{"formula": "tetragonal Pb2MgF6", "sg": "I4/mmm, No. 139", "xc": "PBEsol, harmonic", "lowest zone-centre optic phonon wavenumber calculated with PBEsol (negative when imaginary) [cm⁻¹]": -53, "highest zone-centre vibrational frequency in PBEsol neglecting LO–TO splitting [cm⁻¹]": 551, "lowest cell-doubling zone-boundary phonon frequency from PBEsol (imaginary frequencies given as negative) [cm⁻¹]": -97, "largest imaginary phonon frequency from PBEsol (shown as negative, 0 if none) [cm⁻¹]": -98, "highest phonon frequency calculated with PBEsol [cm⁻¹]": 577}
{"formula": "orthorhombic YbOsB4", "sg": "Cmmm, No. 65", "xc": "r2SCAN meta-GGA", "volume [Å³ per atom]": 10}